Crystal; Space group; Theory; Result
FeNi₄; Immm; r²SCAN; "mean Bader charge (Fe) 0.41 e; mean Bader charge (Ni) -0.10 e"
KUCl₄; C2/c; r2SCAN+U; "mean Bader charge (K) 0.88 e; mean Bader charge (U) 2.06 e; mean Bader charge (Cl) -0.73 e"
HoHTe; P-6m2; r²SCAN; "mean Bader charge (Ho) 1.77 e; mean Bader charge (H) -0.63 e; mean Bader charge (Te) -1.14 e"
Sr₂CaMg₃Sn₄; P4̄m2; r²SCAN; "mean Bader charge (Sr) 1.40 e; mean Bader charge (Ca) 1.30 e; mean Bader charge (Mg) 1.40 e; mean Bader charge (Sn) -2.08 e"